Mg2Zn3SeS4 (space group I-4m2, tetragonal) / r2SCAN / largest longitudinal e 0.25 C/m² / largest longitudinal d 3.5 pC/N / largest shear d 7.4 pC/N / size of hydrostatic d 0.0 pC/N / largest longitudinal g 49.9 mV m/N / largest thickness coupling k2 0.8 %